Computed values

Ba2VSe4 (space group P21/m) by r2SCAN -> cell volume (Z = 2) 434.1 Å³
CsCl-type TiFe by PBEsol -> cell volume (Z = 1) 24.95 Å³
hexagonal Mg<sub>3</sub>RhAl<sub>3</sub>Si<sub>2</sub> (space group P-62m) by r2SCAN -> cell volume (9 atoms) 152.5 Å³, volume per atom 16.94 Å³
GaAlSb2 (space group Pmc21) by SevenNet-0 (machine-learned potential) -> cell volume 241.6 Å³, number of formula units Z 2
orthorhombic Ga<sub>3</sub>SeP<sub>2</sub> (space group Immm) by HSE06 -> cell volume (12 atoms) 212.4 Å³, volume per atom 17.70 Å³
Mo<sub>6</sub>InS<sub>8</sub> Chevrel phase by r2SCAN -> cell volume (hexagonal axes, 45 atoms) 835.4 Å³
tetragonal LiMnF<sub>4</sub> (space group I4<sub>1</sub>md) by r2SCAN+U -> cell volume (24 atoms) 266.9 Å³, volume per atom 11.12 Å³
monoclinic TlPr<sub>2</sub>MnTe<sub>5</sub> (space group C2/m) by r2SCAN -> cell volume 1326 Å³, number of atoms in the cell 36, volume per atom 36.82 Å³